At the hybrid DFT (HSE06) level, B on Ga's site next to Te on As's site in zinc-blende GaAs (F-43m) (remark: shallow levels aren't counted) shows an only stable charge state of 1 e.